Computed values

With r2SCAN, we obtain for LaNiAs [I41md] a unit cell volume (12 atoms) of 246.5 Å³.
With r2SCAN+rVV10, we obtain for the titanium copper gallium germanide TiCuGaGe [P4/nmm] a volume of the conventional unit cell of 117.4 Å³ and a number of formula units Z of 2.
With PET-OMAD-S (machine-learned potential), we obtain for Y4SeS3Te2 [C2] a cell volume V of 589.5 Å³ and a number of atoms in the cell of 20.
Calculations on intermetallic ScNi<sub>2</sub>Sn [P6<sub>3</sub>/mmc] with r2SCAN yield a unit cell volume of 123.4 Å³ and a number of formula units Z of 2.
Calculations on intermetallic YV<sub>2</sub>Al<sub>4</sub> [I4/mmm] with SOGGA yield a volume of the unit cell of 229.6 Å³, a number of formula units Z of 2 and a volume per atom of 16.40 Å³.
Calculations on CdZnSe2 [P3m1] with PET-OMAD-S (machine-learned potential) yield a volume of the unit cell of 100.8 Å³, a number of atoms in the cell of 4 and a volume per atom of 25.19 Å³.
Calculations on half-Heusler MgCuSb with r2SCAN+rVV10 yield a volume of the conventional unit cell of 234.1 Å³, a number of atoms in the cell of 12 and a volume per atom of 19.51 Å³.
Calculations on the terbium scandium antimonide TbScSb [P4/nmm] with r2SCAN+rVV10 yield a unit cell volume of 152.6 Å³ and a number of atoms in the cell of 6.
With r2SCAN, we obtain for intermetallic NiCuAu<sub>6</sub>In [P1] a unit-cell volume (Z = 1) of 148.3 Å³.
With PBEsol, we obtain for the strontium platinum antimonide SrPtSb [P-6m2] a cell volume V (Z = 1) of 78.31 Å³.
Calculations on rock-salt ZrN [Fm-3m] with r2SCAN yield a unit cell volume (8 atoms) of 96.16 Å³ and a volume per atom of 12.02 Å³.
With r2SCAN, we obtain for hafnium germanate [P-4m2] a cell volume V of 62.79 Å³, a number of atoms in the cell of 6 and a volume per atom of 10.47 Å³.